| Crystal | Symmetry | Case | Method | Remark | Result |
|---|---|---|---|---|---|
| monoclinic Mg₂Hg₂Te₃Se | Pm | - | PET-OMAD-S (machine-learned potential) | - | polycrystalline transverse sound velocity 1.319 km/s; Debye temperature from elastic constants 139.5 K |
| tetragonal CrNi₄Cu | P4/mmm | - | r²SCAN | - | width of the hyperbolic frequency range 0.00 eV; interband ε_2 averaged over 800–2500 nm 62 |
| La5Ru2Sb | I4/mcm | - | r²SCAN | - | ΔE_f -0.59 eV atom⁻¹ |
| orthorhombic Y₆Zn₂Sb | Immm | - | r²SCAN | - | ΔE_f -0.42 eV atom⁻¹ |
| tetragonal NiRhSn₄ | P4/mmm | - | r²SCAN | - | nickel 3d occupation number per atom 8.9; occupied Ni 3d band center relative to the Fermi level -2.18 eV; rhodium 4d occupation number per atom 8.5; occupied Rh 4d band center relative to the Fermi level -2.87 eV; tin 5s occupation number per atom 1.4; occupied Sn 5s band center relative to the Fermi level -7.85 eV |
| NbRuB3 | Cmcm | - | r²SCAN | - | volume 9.4 A^3/atom |
| rhombohedral ordered In₁.₅Ga₀.₅O₃ | R3̄ | positive charge carriers (holes) | HSE06 with spin–orbit coupling | - | maximum S²σ/τ at 300 K 24 ×10¹⁰ W/(m K² s); maximum S²σ/τ at 600 K 26 ×10¹⁰ W/(m K² s); maximum S²σ/τ at 900 K 26 ×10¹⁰ W/(m K² s) |
| tetragonal Ag₂Zn₂Ga | P4/mbm | - | r²SCAN | - | electric field gradient V_zz at Ag 5.23 ×10²¹ V/m²; Ag-site field-gradient asymmetry parameter 0.20; electric field gradient V_zz at Zn 5.56 ×10²¹ V/m²; Zn-site field-gradient asymmetry parameter 0.24; magnitude of the Zn quadrupole coupling constant 16.4 MHz; frequency of the uppermost Zn NQR line 4.87 MHz |
| Eu2AuGe3 | Fmmm | - | r²SCAN | - | ⟨V_Bader⟩(Eu) 20.7 Å3; ⟨V_Bader⟩(Au) 27.8 Å3; ⟨V_Bader⟩(Ge) 24.0 Å3 |
| trigonal FrCu₃S₂ | P3̄m1 | Liᵢ×, 36-atom host supercell | r²SCAN | - | displacement d_max of the most displaced host atom 0.392 angstrom |
| Ca2ZnBiAs | P21/m | at 300 K | r2SCAN+rVV10 | - | phonon frequency below which 50% of the heat is carried for a grain size of 100 nm 40 1/cm; phonon frequency below which 90% of the heat is carried for a grain size of 100 nm 112 1/cm |
| cubic HfPdAuAl | F4̄3m | - | MS-PBEl | - | density of states within about 0.2 eV of the Fermi energy 0.432 states/eV per atom; Fermi velocity averaged over the Fermi surface 6.246 10⁵ m/s |
| monoclinic RbCuPaTe₄ | P2₁/m | - | r2SCAN+rVV10 | - | magnitude of the Cu quadrupole coupling constant 17.8 MHz; frequency of the uppermost Cu NQR line 9.19 MHz |
| Si | - | In_Si, under the most favorable growth conditions for the defect | r2SCAN with HSE06 band edges | further charges may be stable | formation energy for E_F in the middle of the band gap 1.45 eV |
| (021)-oriented B33 HfNi surface | - | terminated by half a layer of Ni over Ni and, on the other side, terminated by half a layer of Ni over Hf | r²SCAN | - | surface energy γ̄ (mean of top and bottom surfaces) 2.51 J/m²; mean tensile surface stress averaged over in-plane directions 1.0 N/m |
| a-Ge₂₉Sb₂₀Te₅₁ (at.%) | - | - | r2SCAN+rVV10 | a learned potential made the glass; this method failed its lab check; its conductivities tend to be low | Allen-Feldman thermal conductivity at 600 K 0.156 W/m·K |
| CaSn4 | Cmcm | - | r²SCAN | - | DOS at E_F 0.48 per eV per atom |
| monoclinic La₆Sb₂Te₃Se | C2/m | - | r2SCAN+rVV10 | - | electric field gradient V_zz at Sb 1.26 ×10²¹ V/m²; Sb-site field-gradient asymmetry parameter 0.64; magnitude of the Sb quadrupole coupling constant 16.5 MHz; frequency of the uppermost Sb NQR line 4.63 MHz; electric field gradient V_zz at Se -1.84 ×10²¹ V/m²; Se-site field-gradient asymmetry parameter 0.01 |
| junction between In₀.₀₆₂₅Al₀.₆₈₇₅Ga₀.₂₅N and AlGaN (Al content 87.5%), coherently strained to (0001)-oriented AlN | - | - | HSE06 with spin–orbit coupling | this method failed a lab check: barrier for holes | hole barrier from In₀.₀₆₂₅Al₀.₆₈₇₅Ga₀.₂₅N into Al₀.₈₇₅Ga₀.₁₂₅N 0.420 eV |
| monoclinic Sc₂HfIr₃ | P2/m | - | LDA | - | density of states within about 0.4 eV of the Fermi energy 0.443 states/eV per atom |
| CaS3O10 | P21/c | C on O's site, site 4e at 0.18 0.65 0.35 | r2SCAN with HSE06 band edges | further charges may be stable | number of unpaired spins in charge state +2 0.00; number of unpaired spins in charge state +1 1; number of unpaired spins in charge state 0 0.00 |
| trigonal Tl₂WO₆ | P321 | - | r²SCAN | - | ρ 9.56 g/cc; energy above the lowest-energy combination of other phases 37 meV per atom; cohesive energy 4.67 eV atom⁻¹ |
| tetragonal TbGa₆ | P4/nbm | - | r²SCAN | - | plasma energy 4.54 eV; RMS Fermi velocity 10.8 ×10⁵ m/s; resistivity–mean free path product (ρλ) 27.2 ×10⁻¹⁶ Ω m²; min. plasma freq. 2.79 eV; plasma frequency along the direction where it is highest 5.20 eV; ρλ product along the best axis 21.4 ×10⁻¹⁶ Ω m² |
| orthorhombic ScZnIn₂ | Cmcm | V_Zn×, 32-atom host supercell | HISS | - | density of states within about 0.4 eV of the Fermi energy 0.346 states/eV per atom |
| In (101)/Zr₃Al₃C₅ (0001) interface | - | - | r2SCAN+rVV10 | - | separation work 1.83 J/m²; closest atomic contact across the interface 2.77 angstrom; contact potential across the interface 1.18 eV |
| monoclinic KNdSiS₄ | P2₁ | - | r2SCAN+rVV10 shifted to the HSE06 gap | 4f levels left out | absorption threshold for vertical transitions at α = 1 μm⁻¹ 3.70 eV; calculated onset–gap separation (E_onset − E_gap) 0.11 eV; absorption threshold for vertical transitions at α = 10 μm⁻¹ 4.38 eV; direct absorption coefficient at 589 nm 0.00 per μm; photovoltaic efficiency limit of a 0.5 μm film from direct optical transitions 0.4 % |
| Mg5Au4Al | P4/mmm | - | r²SCAN | - | interband imaginary permittivity ε″ at 0.5 eV 84; interband imaginary permittivity ε″ at 0.75 eV 45; interband imaginary permittivity ε″ at 1 eV 43; interband imaginary permittivity ε″ at 1.25 eV 44; interband imaginary permittivity ε″ at 1.5 eV 31; interband imaginary permittivity ε″ at 2 eV 12 |
| tetragonal ZnGa₂AlAs₄ | I4̄2m | - | r²SCAN | - | average Bader charge of Zn 0.55 e; average Bader charge of Ga 0.74 e; average Bader charge of Al 2.03 e; average Bader charge of As -1.02 e |
| monoclinic LaAuSnTe₃ | P2₁/m | - | r2SCAN+rVV10 | - | electric field gradient V_zz at La -4.87 ×10²¹ V/m²; La-site field-gradient asymmetry parameter 0.25; magnitude of the La quadrupole coupling constant 24.3 MHz; frequency of the uppermost La NQR line 5.17 MHz; electric field gradient V_zz at Sn -6.18 ×10²¹ V/m²; Sn-site field-gradient asymmetry parameter 0.33 |
| tetragonal CaPd₂Si₂ | P4/nmm | - | r²SCAN | - | electric field gradient V_zz at Ca 0.92 ×10²¹ V/m²; Ca-site field-gradient asymmetry parameter 0.00; magnitude of the Ca quadrupole coupling constant 0.903 MHz; frequency of the uppermost Ca NQR line 0.193 MHz |
| triclinic Sb₂SnSe₅ | P1 | - | SevenNet-l3i5+D3(BJ) (machine-learned potential) | without LO-TO splitting | top zone-centre optical mode 230 1/cm |
| tetragonal AgHg₂AlSe₄ | I4̄2m | - | HSE06 | - | unit-cell parameter a 6.098 angstrom; c-axis lattice parameter 11.65 angstrom; ρ 6.530 g/cc; average distance from each atom to its closest neighbor 2.506 angstrom; shortest interatomic distance 2.406 angstrom |